Computed values

Formula & Symmetry & Functional & Mean bond length at the Sc site for 6-fold coordination [Å] & Mean bond length at the Al site for 6-fold coordination [Å] \\
\hline
Sc2AlIn3Se6 & Cm, #8 & GGA-PBEsol & 2.692 & 2.585 \\